Ge$_2$Se$_3$ in R-3m was studied in r2SCAN+rVV10, where its shear modulus equals 12.6 GPa, its modulus of elasticity equals 34.2 GPa, its Poisson's ratio ν equals 0.36, its mass per unit volume equals 5.74 g/cm³, its bulk modulus −V(∂P/∂V) equals 36.2 GPa and its universal anisotropy factor A$_U$ equals 4.9. In the lab, Ge2Se3 (amorphous) shows a shear modulus of 8.86 GPa (glass, listed for glass transition range) and a Poisson's ratio of 0.258 (glass).